La4Rh3/3C-SiC(001) interface | r2SCAN with HSE06 band edges (remark: this method failed its lab check) | n-type Schottky barrier height 0.65 eV | p-type Schottky barrier height 1.58 eV
Hf5Si3 on 6H-SiC(000-1) | r2SCAN with HSE06 band edges (remark: this method failed its lab check) | n-type Schottky barrier height 0.61 eV | p-type Schottky barrier height 2.30 eV
PtSb/AlN(000-1) interface | r2SCAN with HSE06 band edges (remark: this method failed its lab check) | n-type Schottky barrier height 3.69 eV | p-type Schottky barrier height 1.92 eV
monolayer WSi2N4 on Ta2Se | r2SCAN+rVV10 with HSE06 band edges (remark: this method failed a lab check: a barrier's change between two contacts, against spectra) | n-type Schottky barrier height 0.887 eV | p-type Schottky barrier height 1.807 eV
TiAl/diamond(001) interface | r2SCAN with HSE06 band edges (remark: this method failed its lab check) | n-type Schottky barrier height 3.73 eV | p-type Schottky barrier height 1.56 eV
LiPb(11-20) (R-3m) on a GeTe(11-20) (R3m) substrate | r2SCAN+rVV10 with HSE06 band edges (remark: this method failed a lab check: a barrier's change between two metals on one substrate) | n-type Schottky barrier height 0.42 eV
Ag on ZnTe(001) | r2SCAN with HSE06 band edges (remark: this method failed a lab check: a barrier's change between two contacts on one III–V crystal; this method failed a lab check: a barrier's change between two nitrides or other such compounds on Si or Ge) | n-type Schottky barrier height 1.27 eV | p-type Schottky barrier height 0.69 eV
Nb(110) (Im-3m) on a NaF(100) (Fm-3m) substrate, fit 2 | r2SCAN+rVV10 with HSE06 band edges (remark: this method failed a lab check: a barrier's change between two metals on one substrate) | n-type Schottky barrier height 3.16 eV | p-type Schottky barrier height 5.68 eV